## triclinic C9H15NO4 (P-1, #2)
r2SCAN+rVV10 results
effective electron mass at 9° to the c direction: 5.0 mₑ
conduction-band effective mass 22° off the ac-plane normal: 44 mₑ

## tetragonal Ti2Sm2O5S2 (I4/mmm, #139)
DFT (r2SCAN) results
electron effective mass in the ab plane: 0.61 mₑ

## Tm2CrS4 (Pca21)
DFT (r2SCAN) results
electron effective mass along the b axis: 0.33 mₑ
conduction-band effective mass along a: 1.1 mₑ
electron m* (∥ c): 1.2 mₑ

## Li4NpS5 (I4/m)
DFT (r2SCAN) results
electron effective mass in the ab plane: 7.2 mₑ
electron m* (∥ c): 1.4 mₑ

## triclinic Mo6NaBr13 (P-1, #2)
r2SCAN+U+rVV10 results
electron effective mass at 5° from [011]: 9.1 mₑ
electron effective mass at 23° from the b axis: 17 mₑ

## Cs2SnIBr3 (I4mm)
r2SCAN+rVV10 results
electron effective mass in the ab plane: 0.18 mₑ
electron m* (∥ c): 5.0 mₑ

## Ruddlesden-Popper SnSr2O4 (I4/mmm, #139)
DFT (r2SCAN) results
electron effective mass in the ab plane: 0.36 mₑ
electron m* (∥ c): 0.42 mₑ

## monoclinic IrCuS2 (C2/m, #12)
DFT (r2SCAN) results
electron effective mass at 13° from [10−1]: 0.41 mₑ
electron effective mass along the b axis: 0.53 mₑ
electron effective mass at 24° from [101]: 0.68 mₑ

## La3(TeO6)(BO3) (P63)
DFT (r2SCAN) results
electron effective mass in the ab plane: 1.4 mₑ
electron m* (∥ c): 1.6 mₑ

## VOF2 (P21/c)
r2SCAN+U results
electron m* (∥ c): 0.87 mₑ
effective electron mass along a*: 8.0 mₑ
electron effective mass along the b axis: 8.8 mₑ

## Sm3BiO7 (Cmcm)
DFT (r2SCAN) results
electron effective mass along the b axis: 0.67 mₑ
conduction-band effective mass along a: 0.69 mₑ
electron m* (∥ c): 0.78 mₑ

## monoclinic TcTl2Cl2F4 (C2/m, #12)
DFT (r2SCAN) results
electron effective mass at 9° from [10−1]: 12 mₑ
electron effective mass along the b axis: 17 mₑ